DFT results

1. tetragonal GaRhNi2 (P4/mmm): r²SCAN volume 12 Å³ per atom
2. BaCaAg3 (Cmcm): r²SCAN volume 29 Å³ per atom
3. tetragonal Cu2CaSiS4 (I-42m), uniaxial [100] strain of +1.6%: BLYP volume 21 Å³ per atom
4. Sr3AsClBr2 (P4/mmm): GGA-PBEsol volume 33 Å³ per atom
5. monoclinic Pb2Rb2TeO6 (C2/m): r²SCAN volume 19 Å³ per atom
6. tetragonal In2CsClBr2 (I4/mmm): r²SCAN volume 39 Å³ per atom
7. GaIn4As2Sb3 (I-4m2): GGA-PBEsol volume 31 Å³ per atom
8. orthorhombic Mn3MoW2B4 (Amm2): r²SCAN volume 10 Å³ per atom
9. Ca2La3Sb3 (P63/mcm): r2SCAN+rVV10 volume 32 Å³ per atom
10. O1-NiO2 (P-3m1): r2SCAN+rVV10 volume 10 Å³ per atom
11. monoclinic BiCu2V (P2_1/c): r2SCAN+rVV10 volume 17 Å³ per atom
12. NbGa2Al (I4/mmm): r²SCAN volume 16 Å³ per atom